Simulation summary

[PBEsol+DMFT] Zr6MnSn2 (space group P-62m), at p = 6 GPa: Sommerfeld parameter γ = 27.234 mJ/(mol K²)
[r2SCAN+rVV10] aluminium oxychloride (AlOCl) (space group Pca21): S_vib(50 K) = 7.8 J/(mol K), S_vib(100 K) = 21.9 J/(mol K), S_vib(200 K) = 45.9 J/(mol K), S_vib(298 K) = 65.4 J/(mol K), S_vib(600 K) = 109.2 J/(mol K), S_vib(1000 K) = 145.2 J/(mol K) [experiment: AlOCl (phase not stated): standard entropy = 54.4 J/(mol K) (298 K)]
[PET-MAD, harmonic, at constant volume, on a structure that the potential relaxed and DFT didn't] ScGaO (space group P-3): lattice specific heat C_v at 298 K (harmonic phonons, ML potential) = 63.9 J/(mol K)
[r2SCAN meta-GGA] Cu3Ag (space group Pmmm): hull distance = 90 meV per atom, cohesive energy (E_coh) = 3.55 eV/atom, density of states at the Fermi energy = 0.28 per eV per atom, bare electronic specific heat coefficient γ = 2.60 mJ/(mol K²), calculated density = 9.56 g/cm3
[r2SCAN meta-GGA] SrZnAl3 (space group Cmcm): hull distance = 0.0 meV per atom, cohesive energy (E_coh) = 3.12 eV/atom, density of states at the Fermi energy = 0.26 per eV per atom, bare electronic specific heat coefficient γ = 3.05 mJ/(mol K²), calculated density = 3.69 g/cm3
[r2SCAN, harmonic, at constant volume] MnPtAl (space group P63/mmc): harmonic heat capacity C_V at 298 K (r2SCAN) = 69.0 J/(mol K)
[r2SCAN meta-GGA] CsAsOF4 (space group P21/c): constant-volume heat capacity at 50 K = 44.1 J/(mol K), constant-volume heat capacity at 100 K = 71.4 J/(mol K), constant-volume heat capacity at 200 K = 112.7 J/(mol K), constant-volume heat capacity at 298 K = 137.2 J/(mol K), constant-volume heat capacity at 600 K = 163.1 J/(mol K), constant-volume heat capacity at 1000 K = 170.1 J/(mol K)
[r2SCAN meta-GGA] Sc4Pd2Ga (space group R-3m): hull distance = 102 meV per atom, cohesive energy (E_coh) = 4.54 eV/atom, density of states at the Fermi energy = 0.86 per eV per atom, bare electronic specific heat coefficient γ = 14.21 mJ/(mol K²), calculated density = 5.51 g/cm3